With r²SCAN, we obtain for AgCuPS₄ [I4̄, #82] a formation energy of -0.28 eV/atom.
Calculations on LaAuH [P4/nmm, #129] with r²SCAN yield a formation energy of -0.81 eV/atom.